With DFT (PBEsol), we obtain for monoclinic Cu2 Se1 Sn1 Te3 Zn1 [Cm] ((001)-plane biaxial strain: +3%, cell clamped out of plane) a lowest optical phonon at the zone centre (negative if imaginary) of 55.10 cm⁻¹.

With DFT (r2SCAN), we obtain for Fe-57 Mossbauer data on orthorhombic Fe1 O8 Pa1 Pb2 [Cmmm] an isomer shift against α-iron (Fe) of 0.55 mm/s, a quadrupole splitting (Fe) of -0.22 mm/s, a field gradient Vzz (Fe) of -1.28 ×10²¹ V/m², a field gradient's asymmetry (Fe) of 0.28 and a spin moment in atomic sphere (Fe) of 3.91 μB.